Calculated properties

RbDyS2 in R-3m, No. 166, free carriers (electrons) by HSE06 → highest power factor over relaxation time (300 K) 12 ×10¹⁰ W/(m K² s), highest power factor over relaxation time (600 K) 33 ×10¹⁰ W/(m K² s), highest power factor over relaxation time (900 K) 59 ×10¹⁰ W/(m K² s)
Ba5Re3O15Cl in P63cm by r2SCAN → quadrupole coupling size (Cl) 0.157 MHz, highest NQR line (Cl) 0.079 MHz
Zn2AlTe4 in P-42m, No. 111 by r2SCAN+rVV10 → interband ε2 (0.5 eV) 14, interband ε2 (0.75 eV) 6.4, interband ε2 (1 eV) 3.7, interband ε2 (1.25 eV) 2.5, interband ε2 (1.5 eV) 1.5, interband ε2 (2 eV) 0.38
HfPbO4 in I41md by HSE06 (remark: doubtful: the cell and its end members may not have kept one structure) → energy of mixing from PbO2 and HfO2 in the P42/mnm structure 33.60 meV/atom
Ca5Ag12CdTe12 in P-31m, No. 162 by HSEsol → magnetic moment 0.00 μB per atom
C2H8CdI2N4Se2 in P21/c, No. 14 by SevenNet-l3i5+D3(BJ) (machine-learned potential) (remark: without LO-TO splitting) → highest zone-center phonon 3470 cm⁻¹
jervisite (NaScSi2O6) by r2SCAN → electron density of states mass 9.3 m_e, effective density of conduction states at 300 K 7.1e+20 per cm³, distance to the next conduction band 0.00 eV, hole mass 2.4 m_e, hole density of states mass 2.3 m_e, effective density of valence states at 300 K 9e+19 per cm³
Al2Co5Ni in I4/mmm by HSE06 (remark: doubtful) → volume 11.8 Å³ per atom
TiNi5P in P4/mmm by PBEsol (remark: without LO-TO splitting) → highest zone-center phonon 396 cm⁻¹
In3Al2As3Sb2 in R3m, No. 160 by HSE06 → volume 28.7 Å³ per atom
BiSnTe2 in Cmcm, No. 63 by r2SCAN+rVV10 → electrons per atom (filled shells, Sn 5p) 2.0, electrons per atom (filled shells, Te 5s) 1.8, band centre from the Fermi level (filled shells, Te 5s) -11.51 eV, electrons per atom (filled shells, Te 5p) 4.3, band centre from the Fermi level (filled shells, Te 5p) -3.09 eV
ordered Ba0.25Sr0.75O in Pm-3m, No. 221 by r2SCAN → mean on site force constant (Ba) 133 N/m, mean on site force constant (Sr) 101 N/m, mean on site force constant (O) 77 N/m